DFT results

- La2IrGa (P21/m, #11): r2SCAN meta-GGA shear modulus μ 18.7 GPa, modulus of elasticity 50.8 GPa, Poisson ratio 0.36, crystal density 8.52 g/cm^3, inverse volume compressibility 57.8 GPa, universal anisotropy index (5G_V/GR + KV/KR − 6) 0.34
- Rb2Zn3Sn2S8 (C2): r2SCAN meta-GGA shear modulus μ 24 GPa, modulus of elasticity 60 GPa
- Ta2CrB6 (P6/mmm, #191): r2SCAN meta-GGA shear modulus μ 210 GPa, modulus of elasticity 502 GPa, Poisson ratio 0.19, crystal density 10.1 g/cm^3, inverse volume compressibility 268 GPa, universal anisotropy index (5G_V/GR + KV/KR − 6) 0.35
- Pr3Cu4Sn4 (Immm, #71): r2SCAN meta-GGA shear modulus μ 52.2 GPa, modulus of elasticity 129 GPa, Poisson ratio 0.24, crystal density 7.84 g/cm^3, inverse volume compressibility 81.4 GPa, universal anisotropy index (5G_V/GR + KV/KR − 6) 0.15
- Y3Zr2N4 (P-3m1, #164): r2SCAN meta-GGA shear modulus μ 76 GPa, modulus of elasticity 194 GPa
- Sc6GaSi2 (P-62m, #189): r2SCAN meta-GGA shear modulus μ 54 GPa, modulus of elasticity 133 GPa
- TiNiSi-type MnNiGe: r2SCAN meta-GGA shear modulus μ 52 GPa, modulus of elasticity 137 GPa
- YCo2Ge2 (I4/mmm, #139): r2SCAN meta-GGA shear modulus μ 73.8 GPa, modulus of elasticity 184 GPa, Poisson ratio 0.25, crystal density 7.40 g/cm^3, inverse volume compressibility 123 GPa, universal anisotropy index (5G_V/GR + KV/KR − 6) 0.12
- Sr14Ge11N6 (Pmn21, #31): r2SCAN+rVV10 shear modulus μ 34 GPa, modulus of elasticity 84 GPa
- Hf2Ni2Si3 (Cmcm, #63): r2SCAN meta-GGA shear modulus μ 102 GPa, modulus of elasticity 257 GPa
- perovskite ScCrO3: r2SCAN+U+rVV10 shear modulus μ 109 GPa, modulus of elasticity 280 GPa
- Hf2TaFe3 (P4/mmm, #123): r2SCAN meta-GGA shear modulus μ 79.5 GPa, modulus of elasticity 207 GPa, Poisson ratio 0.30, crystal density 12.9 g/cm^3, inverse volume compressibility 176 GPa, universal anisotropy index (5G_V/GR + KV/KR − 6) 0.39